Simulation summary

Within HSEsol, xenotime O4PTb is found to have a conventional cell volume (24 atoms) of 283.7 Å³.